Computed values

r²SCAN+rVV10 run on In2TiO5 [Cmcm] finished: self-trapped electron level depth = 1.03 eV, self-trapping energy E_ST for electrons = 0.29 eV
r2SCAN meta-GGA run on Tl2Ti4O9 (thallium titanium oxide) [C2/m, no. 12] finished: self-trapped electron level depth = 1.11 eV, self-trapping energy E_ST for electrons = 0.39 eV, energy level below the CBM of an electron self-trapped on Ti = 1.11 eV